DFT results

FePt2Ni6 (C2/m); EAM (force field); cell volume (Z = 2) 207.6 Å³
NaGeTaO5 (C2/c); r2SCAN+rVV10; cell volume V (Z = 4) 404.5 Å³
Sc<sub>2</sub>GaAlSe<sub>6</sub> (R3, No. 146); PBEsol; unit cell volume (hexagonal axes) 688.6 Å³; number of formula units Z 3; volume per atom 22.95 Å³
ordered Cd<sub>0.5</sub>Zn<sub>0.5</sub>Se (Pmc2<sub>1</sub>, No. 26); HSE06; cell volume 207.6 Å³; number of atoms in the cell 8
dihafnium silicide (I4/mcm, No. 140); r2SCAN; volume of the unit cell (12 atoms) 222.4 Å³
KRb5Au2Br4 (C2/m); PBEsol; unit cell volume (24 atoms) 948.4 Å³
TlBiSb (P-6m2); r2SCAN+rVV10; unit-cell volume 89.94 Å³; number of formula units Z 1
KMg<sub>2</sub>Cd<sub>2</sub>As<sub>3</sub> (R-3m, No. 166); LDA; unit cell volume (hexagonal axes, 24 atoms) 578.8 Å³
ruthenium diboride (Pmmn, No. 59); MACE-MPA-0 (machine-learned potential); unit cell volume 53.33 Å³; number of atoms in the cell 6
Ti<sub>3</sub>Ag (Pm-3m, No. 221); r2SCAN+rVV10; volume of the unit cell 67.28 Å³; number of atoms in the cell 4; volume per atom 16.82 Å³
SrCaMnSeO<sub>6</sub> (I-4, No. 82); vdW-DF2 (remark: not the ground state); cell volume V 249.0 Å³; number of atoms in the cell 20; volume per atom 12.45 Å³
K2PdO2 (Immm); LDA; volume of the unit cell 160.5 Å³; number of atoms in the cell 10
Sr<sub>8</sub>IrAg<sub>2</sub> (C2/m, No. 12); r2SCAN+rVV10; unit cell volume (Z = 2) 952.6 Å³; volume per atom 43.30 Å³
Hf<sub>2</sub>CoCu (Fm-3m, No. 225); PET-OMat-S (machine-learned potential); volume of the unit cell (Z = 4) 259.7 Å³; volume per atom 16.23 Å³
PtPdSi (Amm2, No. 38); r2SCAN; volume of the unit cell 258.1 Å³; number of formula units Z 6
SiGe (Pmma, No. 51); PET-OMAD-S (machine-learned potential); volume of the conventional unit cell 84.95 Å³; number of formula units Z 2
K2TiRuF6 (Fm-3m); r2SCAN+D3(BJ)-ATM (remark: doubtful); volume of the unit cell (Z = 4) 623.4 Å³
BaPtAuSn<sub>2</sub> (P4/nmm, No. 129); r2SCAN; conventional cell volume 251.3 Å³; number of atoms in the cell 10
Mg<sub>4</sub>TiSiO<sub>8</sub> (P3m1, No. 156); SevenNet-l3i5 (machine-learned potential); cell volume 156.9 Å³; number of formula units Z 1
Ti<sub>7</sub>Cu<sub>3</sub>Al<sub>4</sub> (P4mm, No. 99); EAM (force field); cell volume 227.0 Å³; number of formula units Z 1
delafossite AgScO<sub>2</sub>; SevenNet-l3i5+D3(BJ) (machine-learned potential); unit cell volume (hexagonal axes, Z = 3) 166.2 Å³
ordered Sn<sub>0.5</sub>Ge<sub>0.25</sub>Si<sub>0.25</sub>O<sub>2</sub> (I-4, No. 82); MACE-MPA-0+D3(BJ) (machine-learned potential); volume of the conventional unit cell 245.4 Å³; number of atoms in the cell 24; volume per atom 10.22 Å³
ordered Al<sub>0.25</sub>In<sub>0.75</sub>N (Amm2, No. 38); r2SCAN; cell volume (16 atoms) 236.7 Å³
HfWO<sub>4</sub> (P2<sub>1</sub>, No. 4); LDA; cell volume V (12 atoms) 126.3 Å³